| Formula | Space group | Method | Result |
|---|---|---|---|
| Rh2SbO6 | P42/mnm | r2SCAN meta-GGA | n(Rh 4d) per atom summed over filled states 7.1; centroid of the occupied Rh 4d PDOS (E<sub>F</sub> = 0) -3.13 eV; n(Sb 5s) per atom summed over filled states 0.7; centroid of the occupied Sb 5s PDOS (E<sub>F</sub> = 0) -9.43 eV; n(Sb 5p) per atom summed over filled states 1.0; centroid of the occupied Sb 5p PDOS (E<sub>F</sub> = 0) -6.47 eV |
| Hf<sub>4</sub>FeGa<sub>3</sub> | Pmm2 | r2SCAN meta-GGA | n(Ga 4p) per atom summed over filled states 2.5; centroid of the occupied Ga 4p PDOS (E<sub>F</sub> = 0) -2.73 eV |
| BaAuSnGe<sub>2</sub> | I4mm | r2SCAN meta-GGA | n(Ba 5p) per atom summed over filled states 6.0; centroid of the occupied Ba 5p PDOS (E<sub>F</sub> = 0) -14.04 eV; n(Au 5d) per atom summed over filled states 9.6; centroid of the occupied Au 5d PDOS (E<sub>F</sub> = 0) -5.27 eV; n(Sn 5s) per atom summed over filled states 1.5; centroid of the occupied Sn 5s PDOS (E<sub>F</sub> = 0) -7.57 eV |
| Mg<sub>3</sub>BiSb | P2<sub>1</sub>/m | r2SCAN+rVV10 | n(Sb 5p) per atom summed over filled states 5.0; antimony 5p band centre (filled states only, valence band top at zero) -3.00 eV |
| NiCr<sub>2</sub>V<sub>3</sub>(PO<sub>4</sub>)<sub>6</sub> | P1 | r2SCAN+U | n(P 3p) per atom summed over filled states 1.0; phosphorus 3p band centre (filled states only, valence band top at zero) -6.90 eV; n(O 2p) per atom summed over filled states 5.0; oxygen 2p band centre (filled states only, valence band top at zero) -4.74 eV |
| InSe<sub>3</sub> | P1 | r2SCAN+rVV10 | n(In 5s) per atom summed over filled states 1.1; indium 5s band centre (filled states only, valence band top at zero) -6.26 eV; n(In 5p) per atom summed over filled states 1.5; n(Se 4p) per atom summed over filled states 4.3; selenium 4p band centre (filled states only, valence band top at zero) -3.02 eV |
| Hf<sub>2</sub>CuAu | P4mm | r2SCAN meta-GGA | n(Hf 5d) per atom summed over filled states 3.1; centroid of the occupied Hf 5d PDOS (E<sub>F</sub> = 0) -1.95 eV; n(Cu 3d) per atom summed over filled states 9.7; centroid of the occupied Cu 3d PDOS (E<sub>F</sub> = 0) -3.25 eV; n(Au 5d) per atom summed over filled states 9.5; centroid of the occupied Au 5d PDOS (E<sub>F</sub> = 0) -5.49 eV |
| TaMn<sub>2</sub>FeC | P4/mmm | r2SCAN meta-GGA | n(C 2p) per atom summed over filled states 3.4; centroid of the occupied C 2p PDOS (E<sub>F</sub> = 0) -5.56 eV |
| NiPtTaO<sub>6</sub> | P4<sub>2</sub>nm | r2SCAN+U | n(Ni 3d) per atom summed over filled states 8.1; centroid of the occupied Ni 3d PDOS (E<sub>F</sub> = 0) -2.89 eV; n(Pt 5d) per atom summed over filled states 7.3; centroid of the occupied Pt 5d PDOS (E<sub>F</sub> = 0) -4.38 eV; n(Ta 5d) per atom summed over filled states 2.3; centroid of the occupied Ta 5d PDOS (E<sub>F</sub> = 0) -4.45 eV |
| BaMg<sub>9</sub>Al<sub>3</sub> | C2/m | r2SCAN meta-GGA | n(Ba 5p) per atom summed over filled states 6.0; centroid of the occupied Ba 5p PDOS (E<sub>F</sub> = 0) -13.63 eV; n(Al 3p) per atom summed over filled states 3.4; centroid of the occupied Al 3p PDOS (E<sub>F</sub> = 0) -2.58 eV |
| Sr2CuZn5 | Cmcm | r2SCAN meta-GGA | n(Cu 3d) per atom summed over filled states 9.9; centroid of the occupied Cu 3d PDOS (E<sub>F</sub> = 0) -2.80 eV; n(Zn 3d) per atom summed over filled states 10; centroid of the occupied Zn 3d PDOS (E<sub>F</sub> = 0) -7.37 eV |
| Sc<sub>4</sub>Cr<sub>2</sub>Al<sub>3</sub>C<sub>3</sub> | C2/c | r2SCAN meta-GGA | n(C 2p) per atom summed over filled states 3.3; centroid of the occupied C 2p PDOS (E<sub>F</sub> = 0) -3.15 eV |
| LaNiSn<sub>3</sub> | Pmn2<sub>1</sub> | r2SCAN meta-GGA | n(La 5d) per atom summed over filled states 2.3; centroid of the occupied La 5d PDOS (E<sub>F</sub> = 0) -2.81 eV; n(La 4f) per atom summed over filled states 0.2; centroid of the occupied La 4f PDOS (E<sub>F</sub> = 0) -1.52 eV; n(Ni 3d) per atom summed over filled states 8.9; centroid of the occupied Ni 3d PDOS (E<sub>F</sub> = 0) -2.36 eV |
| ordered BaZnGe<sub>0.5</sub>Si<sub>0.5</sub> | P-6m2 | r2SCAN meta-GGA | n(Ge 4p) per atom summed over filled states 4.2; centroid of the occupied Ge 4p PDOS (E<sub>F</sub> = 0) -1.76 eV; n(Si 3p) per atom summed over filled states 4.2; centroid of the occupied Si 3p PDOS (E<sub>F</sub> = 0) -1.74 eV |
| h-magnesium oxide | P6<sub>3</sub>/mmc | r2SCAN meta-GGA | n(O 2p) per atom summed over filled states 5.5; oxygen 2p band centre (filled states only, valence band top at zero) -1.84 eV |
| C<sub>14</sub>H<sub>11</sub>BrO<sub>2</sub>S | P2<sub>1</sub> | r2SCAN+rVV10 | n(C 2p) per atom summed over filled states 2.8; carbon 2p band centre (filled states only, valence band top at zero) -5.07 eV; n(H 1s) per atom summed over filled states 0.7; hydrogen 1s band centre (filled states only, valence band top at zero) -5.99 eV; n(O 2p) per atom summed over filled states 4.4; oxygen 2p band centre (filled states only, valence band top at zero) -3.88 eV |